LiAlTiO4 [P4322] was studied in r2SCAN+U+rVV10, where its volume of the conventional unit cell equals 271.6 Å³ and its number of atoms in the cell equals 28.
Within r2SCAN, the gallium tantalum oxide GaTaO4 [I41md] is found to have a unit cell volume (Z = 4) of 260.4 Å³ and a volume per atom of 10.85 Å³.